Calculated properties

| compound | space group | theory | result |
|---|---|---|---|
| NaNdZr2O6 | Fm-3m | MACE-MPA-0 (machine-learned potential) | unit cell volume 571.9 Å³; number of formula units Z 4 |
| Ca3Mg2In3 | Immm | PET-OMAD-S (machine-learned potential) | cell volume V (Z = 2) 410.7 Å³ |
| C6H8NNaO5 | Ima2 | r2SCAN+rVV10 | cell volume V (Z = 4) 836.6 Å³ |
| antimony (Sb) | P4/mmm | PET-OMat-S (machine-learned potential) | volume of the conventional unit cell (1 atom) 29.62 Å³ |
| La3GaC | Pm-3m | HSE03 | volume of the conventional unit cell (Z = 1) 140.3 Å³ |
| InGaScAlO6 | R3 | MACE-MPA-0 (machine-learned potential) | unit cell volume (hexagonal axes) 327.1 Å³; number of formula units Z 3; volume per atom 10.90 Å³ |
| ScB7N8 | Cm | SevenNet-0+D3(BJ) (machine-learned potential) | conventional cell volume (Z = 2) 298.1 Å³; volume per atom 9.316 Å³ |
| HgZn5S5Se | P3m1 | PET-MAD-S 1.6 (machine-learned potential) | cell volume 253.1 Å³; number of formula units Z 1; volume per atom 21.09 Å³ |